First-principles data

1. Sr₃AsP₂ (P-62m, #189): diffusion Monte Carlo on cohesion (with LDA's fixed nodes) DMC cohesive energy 3.62 eV/atom
2. Y₂Zr₂O₇ (P1, #1): diffusion Monte Carlo on cohesion (with LDA's fixed nodes) DMC cohesive energy 7.47 eV/atom